Simulation summary

Ag2MgSnS4 (space group I-4), Ag on Mg's site, in the growth that favours it most by r²SCAN with HSE06 band edges -> formation energy with Fermi level at valence band top (charge -1) 1.30 eV
Fe4MgP12 (space group Im-3) by r2SCAN -> net moment 0.1 μB/atom
γ-Y2Si2O7, N dopant on an O site, 2a position with (x, y, z) = (0, 0, 0) by r²SCAN with HSE06 band edges -> unpaired electrons (charge +1) 2, unpaired electrons (charge 0) 1, unpaired electrons (charge -1) 0.00
AuInS (space group P21/c), S on In's site, in the growth that favours it most by r²SCAN with HSE06 band edges -> formation energy with Fermi level at valence band top (charge +3) 2.67 eV, formation energy with Fermi level at valence band top (charge +2) 2.47 eV, formation energy with Fermi level at valence band top (charge +1) 2.34 eV, formation energy with Fermi level at valence band top (charge 0) 3.03 eV, formation energy with Fermi level at valence band top (charge -1) 3.79 eV, formation energy with Fermi level at valence band top (charge -2) 5.32 eV
Co2W5CrMo4 (space group C2/m) by r2SCAN -> density of states within about 0.4 eV of the Fermi level 1.171 states/eV per atom, shear modulus (Hill average) 86.38 GPa, Young's modulus (Hill average) 234.6 GPa, Poisson's ratio (Hill average) 0.358, longitudinal speed of sound in a polycrystal 5.342 km/s, transverse speed of sound in a polycrystal 2.513 km/s
AgCuVSO3 (space group P1) by PBEsol -> density 4.639 g/cm³, mean distance to the nearest neighbour 1.880 Å, lattice constant a 5.050 Å, lattice constant b 5.055 Å, mean distance from the Cu site to its 3 nearest neighbours 1.955 Å
Cd3S2Se (space group Immm) by PBEsol -> density 6.498 g/cm³, mean distance to the nearest neighbour 2.692 Å, lattice constant a 3.857 Å, lattice constant b 5.481 Å, lattice constant c 11.61 Å, mean distance from the Cd site to its 6 nearest neighbours 2.736 Å
NbTaSi3C5 (space group P3m1), uniaxially strained by -2% along [1-100] by PBEsol+DMFT -> largest lasting moment of a d shell in the paramagnet 0.107 μB, largest instantaneous moment of a d shell 1.629 μB, mass enhancement of the quasiparticles 1.026
Sc2O3 (space group R-3c) by r2SCAN -> electron density of states mass 7.8 m_e, effective density of conduction states at 300 K 5.5e+20 per cm³, distance to the next conduction band 0.00 eV, hole mass 5.4 m_e, hole density of states mass 9.7 m_e, effective density of valence states at 300 K 7.6e+20 per cm³
Pt4SeS3 (space group P-4m2) by HSE06+SOC -> undoped Seebeck coefficient (900 K) -213 μV/K
Ga3Sr3N5 (space group P-1), evaluated at temperature T = 600 K by r2SCAN -> frequency below which heat is carried (50%) 45 cm-1, frequency below which heat is carried (90%) 158 cm-1
ZnSiAs2(100)/GaAs(100) stack, coincidence cell 2 by r²SCAN+rVV10 (remark: not checked against measurements) -> valence offset (film less substrate) -0.10 eV, conduction offset (film less substrate) 0.30 eV
Zn3Mg2S4Se (space group I-4m2) by PBEsol -> volume 21 Å³/atom
BiMgBa2Sb (space group Cmc21), interstitial H atom, at the allowed chemical potentials that minimize its formation energy by r²SCAN+rVV10 with HSE06 band edges -> formation energy with Fermi level at valence band top (charge +1) 0.89 eV, formation energy with Fermi level at valence band top (charge -1) 1.74 eV
GaAgP2S6 (space group C2) by r²SCAN and r²SCAN+rVV10 (remark: signs depend on the cell's orientation) -> ions' part of the Pockels coefficient (r22) 0.11 pm/V, ions' part of the Pockels coefficient (r61) -0.11 pm/V, ions' part of the Pockels coefficient (r12) -0.06 pm/V, ions' part of the Pockels coefficient (r32) 0.44 pm/V, ions' part of the Pockels coefficient (r41) 0.21 pm/V, ions' part of the Pockels coefficient (r52) -0.17 pm/V
CuNiCo2 (space group P4mm) by PBEsol -> density of states within about 0.2 eV of the Fermi level 1.000 states/eV per atom, mean Fermi velocity 2.909 10⁵ m/s, spin polarisation near the Fermi level -66.36 %, largest spin moment on one atom 1.576 μB, magnetocrystalline anisotropy (positive for an easy axis) -0.042 meV/atom, magnetocrystalline anisotropy per volume (positive for an easy axis) -0.636 MJ/m³
GaGeTe (space group R-3m), missing Ga atom by r²SCAN+rVV10 with HSE06 band edges (remark: further charges may be stable) -> zero phonon line (hole capture at charge -2) 0.64 eV, relaxation energy (hole capture at charge -2) 0.31 eV, mean phonon energy (hole capture at charge -2) 9 meV, lower bound on the Huang Rhys factor (hole capture at charge -2) 34.0, classical barrier to nonradiative capture (hole capture at charge -2) 0.09 eV, emission peak if radiative (hole capture at charge -2) 0.33 eV
Ni2Ca3As3 (space group Cmcm) by r2SCAN -> absorption of a small sphere in water (400 to 700 nm) 16 μm²/μm³, absorption of a small sphere in water (700 to 1350 nm) 11 μm²/μm³
amorphous Ge43Se40Te17 by r²SCAN+rVV10 (remark: a learned potential made the glass) -> electronic dielectric constant 10.7, static dielectric constant 18.7
OsCs3H7 (space group Fmm2) by r²SCAN shifted to the HSE06 gap -> refractive index at long wavelengths 1.87, electronic permittivity 3.51, refractive index at 589 nm 1.93, birefringence at long wavelengths 0.030, birefringence at 589 nm 0.042, Abbe number 22
Sn2MgLa (space group I-42m) by r²SCAN+SOC (remark: The undoped crystal's own electrons and holes change the coefficient by 10 μV/K or more up to 10²¹ per cm³ at 300 K, up to 10²¹ at 600 K and up to 10²¹ at 900 K, and the second set's often at heavier doping and lower temperature too. Those values hang on the overlap, and on giving electrons and holes the same relaxation time. r2SCAN can close a real gap. HSE06 gives these bands no gap) -> undoped Seebeck coefficient (a, 300 K) 5 μV/K, undoped Seebeck coefficient (a, 600 K) 12 μV/K, undoped Seebeck coefficient (a, 900 K) 22 μV/K, undoped Seebeck coefficient (c, 300 K) 0 μV/K, undoped Seebeck coefficient (c, 600 K) -3 μV/K, undoped Seebeck coefficient (c, 900 K) 0 μV/K
TiLi2K4Ge4O13 (space group P4nc) by r2SCAN -> mean Bader charge (K) 0.87 e, mean Bader charge (Li) 0.89 e, mean Bader charge (Ti) 2.29 e, mean Bader charge (Ge) 2.43 e, mean Bader charge (O) -1.33 e
SnCuYSe2S (space group Cmcm) by r2SCAN -> electrons per atom (filled shells, Y 4d) 1.9, electrons per atom (filled shells, Cu 3d) 9.7, band centre from the valence band top (filled shells, Cu 3d) -2.04 eV, electrons per atom (filled shells, Sn 5s) 1.9, band centre from the valence band top (filled shells, Sn 5s) -5.94 eV, electrons per atom (filled shells, Sn 5p) 1.5
TiZrCa2Si2O10 (space group P-1), interstitial H atom by r²SCAN with HSE06 band edges (remark: further charges may be stable) -> unpaired electrons (charge +1) 0.00, unpaired electrons (charge 0) 1
Nb2CSb MAX phase by SevenNet-l3i5 (machine-learned potential) -> lowest optical phonon at the zone centre (negative if imaginary) 48.55 cm⁻¹
BaMn2O9P2 (space group Pnma) by r²SCAN+U -> shear modulus 30 GPa, Young's modulus 81 GPa
Ba3SiO (space group Imma) by MACE-MPA-0+D3(BJ) (machine-learned potential) -> lowest optical phonon at the zone centre (negative if imaginary) -30.89 cm⁻¹
W2AgYO8 (space group C2/m), CB electrons by r²SCAN+SOC -> Seebeck coefficient at 300 K (doping 1e+18 per cm³) -716 μV/K, Seebeck coefficient at 300 K (doping 1e+19 per cm³) -517 μV/K, Seebeck coefficient at 300 K (doping 1e+20 per cm³) -320 μV/K, Seebeck coefficient at 300 K (doping 1e+21 per cm³) -124 μV/K
α-Mg2GeO4, Sb dopant on a Ge site by r²SCAN with HSE06 band edges -> emission width at 300 K (hole capture at charge 0) 0.77 eV
ZnSiAs2(110)/AlInP2(112) [zincblende (110)] stack, coincidence cell 3 by r²SCAN+rVV10 with HSE06 band edges (remark: not checked against measurements) -> valence offset (film less substrate) 0.56 eV, conduction offset (film less substrate) 0.07 eV
Zn2LaAuTe4 (space group P2/m) by AM05 (remark: doubtful: it includes the strain energy of another functional's geometry) -> energy of formation -0.4 eV/atom
Cu2SeBr3 (space group C2/m) by HSE06 -> computed band gap 0.0 eV